ZrNi4Sn (space group F-43m, #216) by r²SCAN => density 9.11 g/cm^3, E_hull (compound itself excluded from the hull) 29 meV per atom, E_coh per atom 4.95 eV per atom, density of states at the Fermi level 0.83 per eV per atom
amorphous arsenic-tellurium (11 at.% As and 89 at.% Te) by r2SCAN+rVV10 (remark: a learned potential made the glass) => density 5.69 g/cm^3